Simulation summary

We ran MACE-MPA-0 (machine-learned potential) on Li substituting for Mn (next to 12 Ni) in Mn2FeCo2Ni7 (P4mm) (1 in 8) and found that its substitutional energy is 0.58 eV.
When monoclinic Sr₂PtSn intermetallic (P2₁/m) is calculated with r²SCAN, the average atomic basin volume of strontium from Bader analysis is 22.3 Å^3, the average atomic basin volume of platinum from Bader analysis is 39.7 Å^3 and the average atomic basin volume of tin from Bader analysis is 42.1 Å^3.
When Cs2AgGaCl6 (Fm-3m) is calculated with r2SCAN+rVV10, the valence-band separation E_v1 − E_v2 is 0.00 eV.
When rhombohedral titanium zinc carbide Ti₂ZnC (R3̄m) is calculated with r²SCAN, the number of 3d electrons per titanium atom in filled states is 2.9, the centre of gravity of the occupied Ti 3d states with respect to the Fermi energy is -2.22 eV, the number of 3d electrons per zinc atom in filled states is 10, the centre of gravity of the occupied Zn 3d states with respect to the Fermi energy is -7.14 eV, the number of 2p electrons per carbon atom in filled states is 3.4 and the centre of gravity of the occupied C 2p states with respect to the Fermi energy is -3.52 eV.
We ran CHGNet 0.3.0 (machine-learned potential) on tetragonal Al₄AsS₃ (I4/mmm) (+3.6% axial strain along [001] at fixed cross-section) and found that its strain-induced change in total energy is 8.285 meV/atom and its tension-positive uniaxial stress is 0.563 GPa.
We ran r2SCAN+rVV10 on triclinic C₁₅H₁₈ClIN₂O₂Pt (P1̄) and found that its number of 2p electrons per nitrogen atom in filled states is 3.4, its centroid of the occupied N 2p PDOS (E_VBM = 0) is -5.55 eV, its number of 1s electrons per hydrogen atom in filled states is 0.7, its centroid of the occupied H 1s PDOS (E_VBM = 0) is -5.67 eV, its number of 5d electrons per platinum atom in filled states is 8.2 and its centroid of the occupied Pt 5d PDOS (E_VBM = 0) is -2.90 eV.
When orthorhombic LiBaSbSe₃ (Pbam) is calculated with r2SCAN+rVV10, the conduction-band effective mass along c is 0.35 m0, the electron effective mass along b is 0.39 m0 and the electron m* (∥ a) is 1.7 m0.
When Hf3Os4Sn (P4/mmm) is calculated with r²SCAN, the calculated energy gap is 0.00 eV.
We ran r²SCAN on triclinic titanium vanadium beryllium germanide Ti₃₅VBeGe₃₅ (P1) and found that its formation energy from the elements is -0.61 eV/atom.
We ran r2SCAN with HSE06 band edges on a Co_Zn center in monoclinic ZnP₂S₆ (C2/c) (remark: further charges may be stable) and found that its ZPL for capture of a valence-band hole (initial charge state -1) is 2.15 eV, its reorganization energy for hole capture by the q = -1 defect is 0.30 eV, its average phonon energy for hole capture in charge state -1 is 44 meV, its lower bound on the Huang–Rhys factor S for hole capture in charge state -1 is 6.9, its classical barrier for nonradiative hole capture in charge state -1 is 2.82 eV and its peak emission energy E_em for hole capture at charge -1 (if radiative) is 1.85 eV.
When monoclinic magnesium neptunium zirconium nitride Mg₃NpZr₂N₆ (C2/m) is calculated with r²SCAN, the conduction-band effective mass along c is 0.31 m0, the electron effective mass along b is 0.31 m0 and the electron effective mass perpendicular to the bc plane is 4.8 m0.
When hexagonal Pt₂In intermetallic (P6₃/mmc) is calculated with PET-OMat-S (machine-learned potential), the V/N is 17.3 A^3/atom.
We ran r²SCAN on Ti2Ru3Ga (P4/mmm) and found that its 450 nm reflectance is 59 %, its 550 nm reflectance is 56 %, its 633 nm reflectance is 53 % and its 650 nm reflectance is 53 %.
When wurtzite-derived ZnSiN₂ is calculated with r2SCAN shifted to the HSE06 gap, the n (E ∥ a, λ = 589 nm) is 2.12, the refractive index n_b at 589 nm is 2.14 and the RI at 589 nm (along c) is 2.15. As measured, ZnSiN2 (Pna21) has a refractive index of 2.179 (film, at 676.4 nm, in the basal plane, TE min guided mode, assumed to be n_x) and a refractive index of 2.205 (film, at 676.4 nm, along c, TE max guided mode, assumed to be n_z).
When TaPd2Zn (P4/mmm) is calculated with PBEsol+DMFT, the largest long-lived d-shell local moment in the paramagnetic state is 0.000 μ_B, the maximum equal-time d-shell moment is 0.683 μ_B and the quasiparticle mass renormalisation is 1.009.
We ran r2SCAN+rVV10 on triclinic C₂₆H₃₂N₆NiO₈ (P1̄) and found that its onset of opposite-spin states below the top of the valence band is 0.31 eV and its opposite-spin conduction band edge above the CBM is 0.32 eV.